First-principles data

Ba$_3$As$_2$O (Pbam), T/K = 300 | r2SCAN+rVV10 | size of cubic forces relative to harmonic forces in per cent for classical thermal motion: 22 | Γ$_{4ph}$ as a percentage of Γ$_{total}$ for heat-carrying phonons: 9 | percentage of lattice thermal conductivity from wave-like tunnelling: 22
1T-HfSe2 (P-3m1), at 600 K | r2SCAN+rVV10 | size of cubic forces relative to harmonic forces in per cent for classical thermal motion: 25 | Γ$_{4ph}$ as a percentage of Γ$_{total}$ for heat-carrying phonons: 11 | percentage of lattice thermal conductivity from wave-like tunnelling: 2
Ca2NH (Fd-3m), at 600 K | r²SCAN | size of cubic forces relative to harmonic forces in per cent for classical thermal motion: 21 | Γ$_{4ph}$ as a percentage of Γ$_{total}$ for heat-carrying phonons: 9 | percentage of lattice thermal conductivity from wave-like tunnelling: 12
Y2Si2O7 (Pnma), at 600 K | r²SCAN | size of cubic forces relative to harmonic forces in per cent for classical thermal motion: 18 | Γ$_{4ph}$ as a percentage of Γ$_{total}$ for heat-carrying phonons: 7 | percentage of lattice thermal conductivity from wave-like tunnelling: 21
Ti$_8$CN$_7$ (Fm$\bar{3}$m), T/K = 300 | r²SCAN | size of cubic forces relative to harmonic forces in per cent for classical thermal motion: 13 | Γ$_{4ph}$ as a percentage of Γ$_{total}$ for heat-carrying phonons: 7
MgZnSeS (P3m1), at 300 K | r²SCAN | size of cubic forces relative to harmonic forces in per cent for classical thermal motion: 22 | Γ$_{4ph}$ as a percentage of Γ$_{total}$ for heat-carrying phonons: 13 | percentage of lattice thermal conductivity from wave-like tunnelling: 0.00
Co2Si-type distrontium germanide, T/K = 300 | r²SCAN | size of cubic forces relative to harmonic forces in per cent for classical thermal motion: 19 | Γ$_{4ph}$ as a percentage of Γ$_{total}$ for heat-carrying phonons: 10 | percentage of lattice thermal conductivity from wave-like tunnelling: 16
VIr3 (Pm-3m), at 600 K | r²SCAN | size of cubic forces relative to harmonic forces in per cent for classical thermal motion: 20 | Γ$_{4ph}$ as a percentage of Γ$_{total}$ for heat-carrying phonons: 22 | percentage of lattice thermal conductivity from wave-like tunnelling: 4
AgPdF$_6$ (silver palladium fluoride) (P$\bar{1}$), T/K = 300 | r²SCAN | size of cubic forces relative to harmonic forces in per cent for classical thermal motion: 18 | Γ$_{4ph}$ as a percentage of Γ$_{total}$ for heat-carrying phonons: 15 | percentage of lattice thermal conductivity from wave-like tunnelling: 15
Sr$_3$P$_{14}$ (strontium phosphide) (P2$_1$/c), T/K = 300 | r²SCAN | size of cubic forces relative to harmonic forces in per cent for classical thermal motion: 17 | Γ$_{4ph}$ as a percentage of Γ$_{total}$ for heat-carrying phonons: 13 | percentage of lattice thermal conductivity from wave-like tunnelling: 30
BaAlSi4O3N5 (Cmc21), at 300 K | r²SCAN | size of cubic forces relative to harmonic forces in per cent for classical thermal motion: 12 | Γ$_{4ph}$ as a percentage of Γ$_{total}$ for heat-carrying phonons: 11 | percentage of lattice thermal conductivity from wave-like tunnelling: 18
Ba$_2$RhNbO$_6$ (barium rhodium niobium oxide) (Fm$\bar{3}$m), T/K = 300 | r²SCAN | size of cubic forces relative to harmonic forces in per cent for classical thermal motion: 14 | Γ$_{4ph}$ as a percentage of Γ$_{total}$ for heat-carrying phonons: 4 | percentage of lattice thermal conductivity from wave-like tunnelling: 3
TlFeBr$_3$ (thallium iron bromide) (Pnma), T/K = 300 | r2SCAN+U+rVV10 | size of cubic forces relative to harmonic forces in per cent for classical thermal motion: 24 | Γ$_{4ph}$ as a percentage of Γ$_{total}$ for heat-carrying phonons: 15 | percentage of lattice thermal conductivity from wave-like tunnelling: 24
AgHf$_2$TeO$_8$ (Cmmm), T/K = 300 | r²SCAN | size of cubic forces relative to harmonic forces in per cent for classical thermal motion: 14 | Γ$_{4ph}$ as a percentage of Γ$_{total}$ for heat-carrying phonons: 5 | percentage of lattice thermal conductivity from wave-like tunnelling: 3
LaHfTaO$_6$ (lanthanum hafnium tantalum oxide) (P$\bar{3}$1c), T/K = 300 | r²SCAN | size of cubic forces relative to harmonic forces in per cent for classical thermal motion: 14 | Γ$_{4ph}$ as a percentage of Γ$_{total}$ for heat-carrying phonons: 5 | percentage of lattice thermal conductivity from wave-like tunnelling: 9
CdBeTe$_2$ (cadmium beryllium telluride) (I$\bar{4}$2d), T/K = 600 | r2SCAN+rVV10 | size of cubic forces relative to harmonic forces in per cent for classical thermal motion: 29 | Γ$_{4ph}$ as a percentage of Γ$_{total}$ for heat-carrying phonons: 22 | percentage of lattice thermal conductivity from wave-like tunnelling: 4
SrGe$_4$O$_9$ (P321), T/K = 600 | r²SCAN | size of cubic forces relative to harmonic forces in per cent for classical thermal motion: 19 | Γ$_{4ph}$ as a percentage of Γ$_{total}$ for heat-carrying phonons: 18 | percentage of lattice thermal conductivity from wave-like tunnelling: 55
SiSe2 (I-42d), at 300 K | r2SCAN+rVV10 | size of cubic forces relative to harmonic forces in per cent for classical thermal motion: 15 | Γ$_{4ph}$ as a percentage of Γ$_{total}$ for heat-carrying phonons: 10 | percentage of lattice thermal conductivity from wave-like tunnelling: 1
SrTcO$_3$ (strontium technetium oxide) (Pnma), T/K = 300 | r²SCAN | size of cubic forces relative to harmonic forces in per cent for classical thermal motion: 15 | Γ$_{4ph}$ as a percentage of Γ$_{total}$ for heat-carrying phonons: 10 | percentage of lattice thermal conductivity from wave-like tunnelling: 10
ZrNF (P21/c), at 600 K | r²SCAN | size of cubic forces relative to harmonic forces in per cent for classical thermal motion: 17 | Γ$_{4ph}$ as a percentage of Γ$_{total}$ for heat-carrying phonons: 12 | percentage of lattice thermal conductivity from wave-like tunnelling: 18
chalcopyrite Ga$_2$AsP, T/K = 300 | r²SCAN | size of cubic forces relative to harmonic forces in per cent for classical thermal motion: 16 | Γ$_{4ph}$ as a percentage of Γ$_{total}$ for heat-carrying phonons: 9 | percentage of lattice thermal conductivity from wave-like tunnelling: 1
CaGeSe$_2$ (Pmn2$_1$), T/K = 300 | r2SCAN+rVV10 | size of cubic forces relative to harmonic forces in per cent for classical thermal motion: 22 | Γ$_{4ph}$ as a percentage of Γ$_{total}$ for heat-carrying phonons: 23 | percentage of lattice thermal conductivity from wave-like tunnelling: 17
Mn$_2$PtSe$_6$ (manganese platinum selenide) (C2/m), T/K = 300 | r2SCAN+rVV10 | size of cubic forces relative to harmonic forces in per cent for classical thermal motion: 18 | Γ$_{4ph}$ as a percentage of Γ$_{total}$ for heat-carrying phonons: 5 | percentage of lattice thermal conductivity from wave-like tunnelling: 0.00
NdTeF (P4/nmm), T/K = 300 | r²SCAN | size of cubic forces relative to harmonic forces in per cent for classical thermal motion: 16 | Γ$_{4ph}$ as a percentage of Γ$_{total}$ for heat-carrying phonons: 9 | percentage of lattice thermal conductivity from wave-like tunnelling: 5
CuGaRhO$_4$ (copper gallium rhodium oxide) (P4$_1$22), T/K = 600 | r²SCAN | size of cubic forces relative to harmonic forces in per cent for classical thermal motion: 22 | Γ$_{4ph}$ as a percentage of Γ$_{total}$ for heat-carrying phonons: 13 | percentage of lattice thermal conductivity from wave-like tunnelling: 27
GaAl$_4$Sb$_5$ (gallium aluminum antimonide) (Imm2), T/K = 600 | r2SCAN+rVV10 | size of cubic forces relative to harmonic forces in per cent for classical thermal motion: 24 | Γ$_{4ph}$ as a percentage of Γ$_{total}$ for heat-carrying phonons: 26 | percentage of lattice thermal conductivity from wave-like tunnelling: 1
Ag2CdO4 (I41/a), at 600 K | r²SCAN | size of cubic forces relative to harmonic forces in per cent for classical thermal motion: 22 | Γ$_{4ph}$ as a percentage of Γ$_{total}$ for heat-carrying phonons: 16 | percentage of lattice thermal conductivity from wave-like tunnelling: 14
La$_3$Au$_3$Sb$_4$ (lanthanum gold antimonide) (I$\bar{4}$3d), T/K = 300 | r2SCAN+rVV10 | size of cubic forces relative to harmonic forces in per cent for classical thermal motion: 19 | Γ$_{4ph}$ as a percentage of Γ$_{total}$ for heat-carrying phonons: 4
Ac$_2$Zr$_2$O$_7$ (actinium zirconium oxide) (Fd$\bar{3}$m), T/K = 600 | r²SCAN | size of cubic forces relative to harmonic forces in per cent for classical thermal motion: 19 | Γ$_{4ph}$ as a percentage of Γ$_{total}$ for heat-carrying phonons: 17 | percentage of lattice thermal conductivity from wave-like tunnelling: 39
Mn4SiO7 (P63), at 600 K | r2SCAN+U | size of cubic forces relative to harmonic forces in per cent for classical thermal motion: 22 | Γ$_{4ph}$ as a percentage of Γ$_{total}$ for heat-carrying phonons: 13 | percentage of lattice thermal conductivity from wave-like tunnelling: 29
Ti2Ni2GaSb (I-42d), at 600 K | r²SCAN | size of cubic forces relative to harmonic forces in per cent for classical thermal motion: 19 | Γ$_{4ph}$ as a percentage of Γ$_{total}$ for heat-carrying phonons: 5 | percentage of lattice thermal conductivity from wave-like tunnelling: 5
Mg$_2$SnSiN$_4$ (I$\bar{4}$2m), T/K = 300 | r²SCAN | size of cubic forces relative to harmonic forces in per cent for classical thermal motion: 13 | Γ$_{4ph}$ as a percentage of Γ$_{total}$ for heat-carrying phonons: 2 | percentage of lattice thermal conductivity from wave-like tunnelling: 0.00